DFT results

At the r²SCAN level, LaAgMg4In in P4/mmm (remark: doubtful: the cell and its end members may not have kept one structure) shows an energy of mixing from LaAgIn5 and LaAgMg5 in the P4/mmm structure of -113.6 meV/atom.